Task: estimate the DFT (PBEsol) result for orthorhombic AlScGe (Cmcm, No. 63).
Answer: cell volume V 210.7 Å³ and number of formula units Z 4

Task: estimate the PET-OMAD-S (machine-learned potential) result for monoclinic Al₄Pt₃CoNb₄ (Pm, No. 6).
Answer: volume of the conventional unit cell (Z = 1) 183.3 Å³

Q: What does DFT (PBE) give for orthorhombic In₂Ba₂O₅ (Ima2, No. 46)?
A: The unit cell volume is 633.4 Å³ and the number of formula units Z is 4.

Task: estimate the DFT (PBEsol) result for monoclinic In₄AsN₃ (Cm, No. 8).
Answer: unit cell volume (16 atoms) 291.1 Å³

Q: What does DFT (PBEsol) give for tetragonal Al₂InTlRh₈Sc₄ (I4/mmm, No. 139)?
A: The unit-cell volume (32 atoms) is 492.8 Å³.

Task: estimate the r2SCAN+rVV10 result for CsCl-type LuAu.
Answer: unit cell volume (Z = 1) 42.25 Å³

Q: What does DFT (PBEsol) give for orthorhombic Sn₂IrU (Immm, No. 71)?
A: The unit cell volume is 713.9 Å³ and the number of formula units Z is 8.

Task: estimate the HSE06+D3 result for chalcopyrite InAgSe₂.
Answer: unit cell volume 431.0 Å³ and number of formula units Z 4

Q: What does r2SCAN meta-GGA give for Zr3TiAs2P2 (P3m1)?
A: The volume of the conventional unit cell is 149.3 Å³ and the number of formula units Z is 1.

Q: What does DFT (PBEsol) give for trigonal KCsSeF₆ (P312, No. 149)?
A: The unit-cell volume is 201.8 Å³ and the number of atoms in the cell is 9.

Q: What does DFT (PBEsol) give for rhombohedral NbY₆S₁₂ (R3̄, No. 148)?
A: The cell volume V (hexagonal axes, Z = 3) is 1284 Å³.

Task: estimate the r2SCAN+D3(BJ) result for monoclinic Al₂SSe₂ (Cc, No. 9).
Answer: unit cell volume (Z = 4) 474.5 Å³ and volume per atom 23.73 Å³

Task: estimate the DFT (PBEsol) result for Ca2SnTe3 (Immm).
Answer: unit cell volume 377.2 Å³ and number of formula units Z 2

Task: estimate the r2SCAN+rVV10 result for orthorhombic La₂NBr₃ (Ibam, No. 72).
Answer: conventional cell volume (Z = 4) 651.8 Å³

Task: estimate the r2SCAN meta-GGA result for spinel Cr₂MnS₄ (Fd3̄m, No. 227).
Answer: unit cell volume 1033 Å³, number of formula units Z 8 and volume per atom 18.45 Å³

Task: estimate the DFT (PBEsol) result for monoclinic AlGa₇SbP₂As₅ (Pm, No. 6).
Answer: cell volume V 363.7 Å³ and number of atoms in the cell 16